r²SCAN run on Ba2PbSi2O6(SO4) (Pnma, #62) finished: formation energy = -2.69 eV per atom
SG4 run on Mg2HgZn5Se8 (P3m1, #156) finished: formation energy = -0.68 eV per atom
r2SCAN+rVV10 run on MgSb2H4F16 (P-1, #2) finished: formation energy = -2.41 eV per atom
r2SCAN+rVV10 run on Pb0.733La0.267Se (Fm-3m), random alloy (remark: The cell didn't keep the structure that is given, since its atoms moved up to 0.9 Å from their sites and it was strained by 5%, so its values are those of a distorted form) finished: formation energy = -1.08 eV per atom
r²SCAN run on GeO2 (C2/c, #15) finished: formation energy = -1.73 eV per atom; vs expt.: GeO2 (phase not stated): formation enthalpy = -580 kJ/mol (298 K)
r2SCAN+rVV10 run on CdTe (P6422, #181) finished: formation energy = -0.45 eV per atom; vs expt.: CdTe (F-43m): formation enthalpy = -99.6 kJ/mol (298 K)
PET-OMat-S (machine-learned potential) run on TaPt2 (Immm, #71) finished: formation energy = -0.76 eV per atom
r²SCAN run on Hf2CoPt (Cmcm) finished: formation energy = -0.77 eV per atom
r²SCAN run on YbPdTl (P-62m, #189) finished: formation energy = -0.67 eV per atom
r2SCAN+rVV10 run on Cd0.636Pb0.364Te (F-43m, #216), random solid solution (remark: The cell didn't keep the structure that is given, since the atoms of one kind of site moved 0.83 Å together, its atoms lie 0.57 Å (rms) from their sites and it was strained by 42%, so its values are those of a distorted form; The semilocal gap was 0.15 eV narrower at other k-points than at the end members' valleys, so the gap is too wide by about that) finished: formation energy = -0.43 eV per atom
r²SCAN run on KCdB3O6 (C2/c) finished: formation energy = -2.34 eV per atom
r2SCAN+rVV10 run on Ga6GeTe10 (C2, #5) finished: formation energy = -0.34 eV per atom
r2SCAN+rVV10 run on Ce4SbTe3 (I4/mmm, #139) finished: formation energy = -1.63 eV per atom
r2SCAN+U run on KLuFeO3 (Cmcm, #63) finished: formation energy = -2.42 eV per atom
r2SCAN+U run on ZnNi2ZrO5 (Pmma, #51) finished: formation energy = -2.14 eV per atom
r2SCAN0 run on Y3Au3Sb4 (I-43d, #220) finished: formation energy = -1.03 eV per atom
r2SCAN+rVV10 run on Y6Te5Se (C2/m) finished: formation energy = -1.64 eV per atom
r²SCAN run on CdTh(AsO4)2 (I-4m2, #119) finished: formation energy = -2.13 eV per atom
r²SCAN run on YNi6Si4 (P-6m2, #187) finished: formation energy = -0.68 eV per atom
r2SCAN+rVV10 run on AsF (P21, #4) finished: formation energy = -1.35 eV per atom
MS2 run on PbCdTeSe (P4/mmm) (remark: doubtful: it includes the strain energy of another functional's geometry) finished: formation energy = -0.32 eV per atom
r2SCAN+rVV10 run on InGaAsP (R3m, #160) finished: formation energy = -0.35 eV per atom
TM run on Mn2VS4 (C2/m, #12) (remark: doubtful: it includes the strain energy of another functional's geometry) finished: formation energy = -0.81 eV per atom
r²SCAN run on CeHo3S6 (P21/m, #11) finished: formation energy = -2.43 eV per atom